Simulation summary

We ran MACE-MPA-0 (machine-learned potential) on LiFeF4 (space group I4_1/amd) (remark: not the ground state) and found that its unit cell volume is 277.3 Å³ and its number of atoms in the cell is 24.